Calculated properties

Formula	Space group	Theory	Remark	Result
amorphous 81SiO2·16.4MgO·2.6Ta2O5	-	a learned potential	-	density 2.571 g/cm³; number density 68.273 atoms/nm³; mean coordination of the cations 4.128
amorphous Ti0.3Ga0.29Ge0.21Si0.2O1.855	-	r2SCAN+rVV10	a learned potential made the glass	density 3.736 g/cm³; Young's modulus 78.275 GPa; mean coordination of the cations 4.514; mean bond length 1.817 Å; formation energy -2.506 eV/atom
Na3Pt4Ge4	I-43m	r2SCAN meta-GGA	-	density 8.50 g/cm³; energy above competing phases -22 meV/atom; cohesive energy 4.31 eV/atom; states at Fermi level 0.26 per eV per atom
Sr3BiO5	P21/c	r2SCAN meta-GGA	-	density 5.91 g/cm³; energy above competing phases 17 meV/atom; cohesive energy 4.86 eV/atom
Cu6Mn9O20	C2/m	r2SCAN+U	-	density 5.43 g/cm³; energy above competing phases 24 meV/atom; states at Fermi level 0.05 per eV per atom
K2PdS2	Pbam	r2SCAN meta-GGA	-	density 3.379 g/cm³; mean distance to the nearest neighbour 2.733 Å; lattice constant a 6.899 Å; lattice constant b 9.971 Å; lattice constant c 3.553 Å; shortest distance from Pd to another atom 2.375 Å
amorphous Sb2S3	-	r2SCAN+rVV10	a learned potential made the glass	density 4.03 g/cm³
MnFe4B2P	I4/mcm	r2SCAN meta-GGA	-	density 7.05 g/cm³; energy above competing phases 38 meV/atom; cohesive energy 5.03 eV/atom; states at Fermi level 0.58 per eV per atom